Calculated properties

Cu5Zn (space group C2/m, #12) / r²SCAN / real part ε1 of the complex permittivity for 633 nm light: -13 / imaginary part of the dielectric function at 633 nm: 4.9